Simulation summary

According to r2SCAN, christelite (Cu2Zn3(SO4)2(OH)6·4H2O) has an elastic constant C24 of 1.2 GPa, an elastic constant C25 of -3.2 GPa, an elastic constant C26 of -1.3 GPa, an elastic constant C34 of -4.9 GPa, an elastic constant C35 of -2.5 GPa and an elastic constant C36 of -0.7 GPa.